Computed values

Ni₃Pd₂W in #65 by DFT-r2SCAN -> unscreened plasma energy of free electrons 3.13 eV, least unscreened plasma energy over polarisations 2.82 eV, plasmonic quality −ε1/ε2 at 633 nm 0.03, sunlight absorbed by an opaque piece 33 %, daylight through a 10 nm film 10 %, width of hyperbolic range 0.00 eV
TaPt9Zn2 in P4/mmm by DFT-r2SCAN -> unscreened plasma energy of free electrons 4.09 eV, least unscreened plasma energy over polarisations 3.53 eV, lowest plasmon 21.81 eV, sunlight absorbed by an opaque piece 38 %, daylight through a 10 nm film 10 %, width of hyperbolic range 0.00 eV
LaPt2Si in Cmcm by DFT-r2SCAN -> unscreened plasma energy of free electrons 4.43 eV, least unscreened plasma energy over polarisations 4.30 eV, lowest plasmon 13.49 eV, plasmonic quality −ε1/ε2 at 633 nm 0.01, sunlight absorbed by an opaque piece 46 %, daylight through a 10 nm film 40 %
Ga₂Se₂Zr₅ in #64 by DFT-r2SCAN -> unscreened plasma energy of free electrons 1.97 eV, least unscreened plasma energy over polarisations 1.86 eV, lowest plasmon 18.30 eV, sunlight absorbed by an opaque piece 47 %, daylight through a 10 nm film 28 %, width of hyperbolic range 0.00 eV